formula	symmetry	system	functional	remark	result
NiAsO3	P1, No. 1	-	r2SCAN+U	-	volume 12.0 Å³/atom
Ba4TiIr3O12	R-3m	-	r²SCAN	-	states at Fermi level with spin-orbit coupling 0.40 per eV per atom
MgAu2Zn4	P42/mnm, No. 136	-	r²SCAN	-	width of hyperbolic range 0.00 eV; mean interband ε2 from 800 to 2500 nm 49
CS2	P42/mnm, No. 136	-	vdW-DF3-opt2	-	volume 25.5 Å³/atom
Y4PtIn	F-43m, No. 216	-	G0W0 from r2SCAN	-	lifetime of electrons at 2 eV by G0W0 3.75 fs; inelastic mean free path of electrons at 2 eV by G0W0 0.4 nm; inelastic mean free path of electrons at 5 eV by G0W0 0.1 nm; lifetime of holes at 2 eV by G0W0 2.6 fs; inelastic mean free path of holes at 2 eV by G0W0 0.5 nm
C6H9Cl3O3	P21, No. 4	-	r2SCAN+rVV10	-	nearest neighbours (H–O) 0.98 Å; nearest neighbours (C–H) 1.09 Å; nearest neighbours (C–O) 1.21 Å; nearest neighbours (C–C) 1.51 Å; nearest neighbours (C–Cl) 1.77 Å
Ti3Co	Immm, No. 71	-	PET-OMat-S (machine-learned potential)	without LO-TO splitting	highest zone-center phonon frequency 306 cm-1
CdIn2Se4	I-42m, No. 121	at 300 K	r2SCAN+rVV10	-	cubic forces at classical thermal displacements percent of harmonic 21; four phonon percent of heat carrying phonons scattering 14; tunnelling percent of conductivity 2